DFT results

With SCAN, we obtain for delta-yttrium dihydride (space group Fm-3m) a unit-cell volume of 140.3 Å³ and a number of atoms in the cell of 12.

Calculations on InZr2SbO8 (space group C2/m) with r2SCAN yield a unit-cell volume of 301.4 Å³ and a number of atoms in the cell of 24.